First-principles data

## TaPt2S3TeSe2 (Cm)
r2SCAN+D3(BJ) results
D_calc: 8.174 g cm⁻³
avg. NN distance rNN: 2.440 Å
lattice parameter a: 13.27 Å
unit-cell parameter b: 3.566 Å
c lattice constant: 8.535 Å
interaxial angle β in the conventional cell: 106.5 deg

## CsCdYF₆ (P312, no. 149)
PET-MAD-S 1.6 (machine-learned potential) results
softest optical mode frequency at q = 0 (negative if unstable): 57.54 cm^-1

## MnAg₇ (Fm3̄m, no. 225)
r2SCAN meta-GGA results
atomic volume: 17.2 Å3/atom

## SrRhPdBi2 (P21/m)
r2SCAN+rVV10 results
average Bader charge of Sr: 1.42 e
average Bader charge of Rh: -0.81 e
average Bader charge of Pd: -0.62 e
average Bader charge of Bi: 0.00 e

## In₄AlP₃SbAs (Cm, no. 8)
MACE-MPA-0 (machine-learned potential) results
K0: 62 GPa

## CuCrHfS4 (P21/m)
r2SCAN meta-GGA results
Cu 3d contribution to N(EF) in states per eV per Cu atom: 0.24
Cr 3d contribution to N(EF) in states per eV per Cr atom: 0.12
Hf 5d contribution to N(EF) in states per eV per Hf atom: 0.56
S 3p contribution to N(EF) in states per eV per S atom: 0.16

## Ta5Co (Cmmm)
r2SCAN meta-GGA results
magnetization: 0.090 T
spin polarization P at the Fermi energy: 14 %

## Sc₆NiZn₅ (Cmmm, no. 65)
r2SCAN meta-GGA results
σ_abs/V for a small spherical nanoparticle in water at λ = 400–700 nm: 18 μm²/μm³
σ_abs/V for a small spherical nanoparticle in water at λ = 700–1350 nm: 9.2 μm²/μm³

## La₂Hf₂O₇ (lanthanum hafnium oxide) (P2₁, no. 4)
r2SCAN meta-GGA results
atomic volume: 14.2 Å3/atom

## Na₃US₄ (P2/c, no. 13)
r2SCAN meta-GGA results
maximum spin moment within an atomic sphere: 1.19 μB

## Zr₃Ta₃Ir₂ (R32, no. 155)
MACE-MPA-0 (machine-learned potential) results
atomic volume: 18.5 Å3/atom

## TiNb₅Pt₂ (P4̄m2, no. 115)
r2SCAN meta-GGA results
formation enthalpy: -0.52 eV/atom

## CsHoZnTe₃ (Cmcm, no. 63), Ba at the Cs position (BaCs)
r2SCAN+rVV10 with HSE06 band edges results
remark: 4f levels left out
charge-state transition level (1+/1-) referenced to the VBM: 1.86 eV
charge-state transition level (1+/1-) under the CBM: 0.22 eV

## CaClI (C2/m), -1.5% uniaxial strain along [001]
r2SCAN+D3(BJ) results
softest optical mode frequency at q = 0 (negative if unstable): 43.47 cm^-1

## BaAu₂P₄ (Fddd, no. 70), for T = 300 K
r2SCAN meta-GGA results
third-order anharmonic force in classically sampled thermal configurations as a percent of the harmonic force: 18
Γ_4ph as a percentage of Γ_total for heat-carrying phonons: 12
coherences' conductivity κC as a percentage of total lattice thermal conductivity: 8

## Cu₂MgSnTe₄ (P4̄2m, no. 111)
r2SCAN+rVV10 results
shear modulus: 18.9 GPa
elastic modulus (E): 50.3 GPa
Poisson's ratio ν: 0.33
D_calc: 5.49 g cm⁻³
modulus of hydrostatic compression: 49.8 GPa
AU: 0.72